First-principles data

| crystal | symmetry | functional | result |
|---|---|---|---|
| η-Fe3Nb3N | Fd-3m, no. 227 | r2SCAN | volume of the conventional unit cell (112 atoms) 1497 Å³ |
| Al3InO6 | R3, no. 146 | r2SCAN | volume of the conventional unit cell (hexagonal axes) 282.7 Å³; number of atoms in the cell 30 |
| Cu2GdO4 | I41/a, no. 88 | HSE06 | volume of the conventional unit cell (28 atoms) 312.8 Å³ |
| HfAl2BaO6 | R32, no. 155 | r2SCAN | volume of the conventional unit cell (hexagonal axes, Z = 3) 324.4 Å³ |
| ZnS (zinc sulfide) | P63mc, no. 186 | r2SCAN | volume of the conventional unit cell (32 atoms) 626.1 Å³; volume per atom 19.57 Å³ |
| CuFe2Ti2Zr | I4mm, no. 107 | LDA | volume of the conventional unit cell (Z = 4) 323.5 Å³ |
| MgCN2 (magnesium cyanamide) | P63/mmc, no. 194 | AM05 | volume of the conventional unit cell (Z = 2) 89.34 Å³ |
| pyrochlore Nd2Ce2O7 | - | HSE06 | volume of the conventional unit cell 1345 Å³; number of formula units Z 8 |
| Cs2O (cesium oxide) | Pnma, no. 62 | r2SCAN | volume of the conventional unit cell 409.4 Å³; number of formula units Z 4 |
| Zn6HgCdSe8 | Cm, no. 8 | PBE | volume of the conventional unit cell 806.0 Å³; number of formula units Z 2 |
| Au8Al | C2/m | EAM (force field) | volume of the conventional unit cell 306.0 Å³; number of formula units Z 2; volume per atom 17.00 Å³ |
| WMo3Se2S6 | R3m | HSE06+D3 | volume of the conventional unit cell (hexagonal axes) 618.8 Å³; number of atoms in the cell 36 |